With r2SCAN+rVV10, we obtain for Si$_8$BC$_8$P (P3m1) a unit cell volume of 189.0 Å³ and a number of atoms in the cell of 18.
Calculations on In3Te2Se2 (R-3m) with r2SCAN+rVV10 yield a unit cell volume (hexagonal axes, Z = 3) of 585.9 Å³.
Calculations on Ge$_3$SiO$_8$ (C2/m) with WC yield a unit cell volume of 221.0 Å³, a number of formula units Z of 2 and a volume per atom of 9.210 Å³.
With r2SCAN meta-GGA, we obtain for TaFeCoGa (F-43m) a unit cell volume (Z = 4) of 208.5 Å³ and a volume per atom of 13.03 Å³.
With r2SCAN meta-GGA, we obtain for Sn3CdZn2O6 (P3m1) a unit cell volume (12 atoms) of 197.5 Å³.
Calculations on SiSn (R-3m) with DFT-LDA yield a unit cell volume (hexagonal axes) of 314.3 Å³, a number of atoms in the cell of 12 and a volume per atom of 26.19 Å³.
With DFT-LDA, we obtain for Au$_4$ZnCdO$_8$ (F$\bar{4}$3m) a unit cell volume of 730.6 Å³ and a number of formula units Z of 4.
Calculations on CoFe$_3$N$_4$ (Pc) with DFT (PBEsol) yield a unit cell volume (16 atoms) of 146.1 Å³.
With DFT (PBEsol), we obtain for TiTaCu$_2$ (Pmmm) a unit cell volume (4 atoms) of 56.43 Å³.
Calculations on Sr2AsVO6 (P4/mmm) with MACE-MPA-0 (machine-learned potential) yield a unit cell volume (Z = 1) of 121.8 Å³ and a volume per atom of 12.18 Å³.
With HSEsol, we obtain for Mg$_2$Sc$_6$O (Fm$\bar{3}$m) a unit cell volume (36 atoms) of 735.1 Å³.
With DFT (PBEsol), we obtain for Sc$_4$Rh$_2$CoPd (R$\bar{3}$m) a unit cell volume (hexagonal axes) of 386.2 Å³ and a number of formula units Z of 3.
Calculations on MgZn$_3$Te$_4$ (P$\bar{4}$m2) with r2SCAN+rVV10 yield a unit cell volume of 235.0 Å³ and a number of atoms in the cell of 8.
With r2SCAN meta-GGA, we obtain for AlBO$_3$ (Imm2) a unit cell volume of 126.5 Å³ and a number of formula units Z of 2.
With DFT-LDA, we obtain for Sr$_2$SiAl$_7$ (P$\bar{4}$m2) a unit cell volume (10 atoms) of 209.6 Å³.
Calculations on KIrCd$_3$ (Pm$\bar{3}$m) with DFT (PBE) yield a unit cell volume (5 atoms) of 147.7 Å³.
With r2SCAN+rVV10, we obtain for Li$_2$Mg$_2$PN (R$\bar{3}$m) a unit cell volume (hexagonal axes, Z = 3) of 250.7 Å³.
Calculations on C$_4$H$_4$B$_2$N$_{20}$ (P$\bar{1}$) with r2SCAN+rVV10 yield a unit cell volume of 344.4 Å³ and a number of formula units Z of 1.
Calculations on SbTeI (C2/m) with r2SCAN+rVV10 yield a unit cell volume (Z = 4) of 428.4 Å³ and a volume per atom of 35.70 Å³.
Calculations on AgAl$_3$ (C2/m) with PET-OMAD-S (machine-learned potential) yield a unit cell volume (Z = 4) of 259.0 Å³.
Calculations on MgTi$_2$Sn (P4/mmm) with revTPSS yield a unit cell volume (Z = 1) of 73.09 Å³ and a volume per atom of 18.27 Å³.
With DFT (PBEsol), we obtain for ScRhZnCd$_3$ (R3m) a unit cell volume (hexagonal axes, Z = 3) of 317.6 Å³.
Calculations on BeHg$_2$Te$_3$ (Cmc2$_1$) with HSE06 hybrid DFT yield a unit cell volume (Z = 4) of 724.2 Å³ and a volume per atom of 30.17 Å³.
With PET-OMAD-S (machine-learned potential), we obtain for CsRbS (P4$_2$/mmc) a unit cell volume (6 atoms) of 242.7 Å³.
With LDA+U, we obtain for PbBi$_2$TiO$_6$ (R3) a unit cell volume (hexagonal axes, 30 atoms) of 437.1 Å³.
With r2SCAN+U, we obtain for CsMoBr₃ (C2/c, #15) a unit cell volume (Z = 4) of 722.8 Å³.
With r2SCAN meta-GGA, we obtain for Ni$_3$Cu$_{13}$ (Im$\bar{3}$m) a unit cell volume (Z = 2) of 358.7 Å³ and a volume per atom of 11.21 Å³.
With PET-OMat-S (machine-learned potential), we obtain for SrHfO3 (Pnma) a unit cell volume (Z = 4) of 277.2 Å³ and a volume per atom of 13.86 Å³.
With r2SCAN meta-GGA, we obtain for CdGaAsS (R3m) a unit cell volume (hexagonal axes, Z = 3) of 287.0 Å³.
With PET-OMat-S (machine-learned potential), we obtain for Ba$_4$AgAu$_2$Bi (R$\bar{3}$m) a unit cell volume (hexagonal axes) of 868.0 Å³, a number of formula units Z of 3 and a volume per atom of 36.17 Å³.
With PBE+D3(BJ), we obtain for NaLuBiI (P4/mmm) a unit cell volume of 120.4 Å³ and a number of formula units Z of 1.
With DFT (PBEsol), we obtain for Ca$_4$Zn$_4$SiGe$_3$ (Imm2) a unit cell volume of 499.3 Å³ and a number of formula units Z of 2.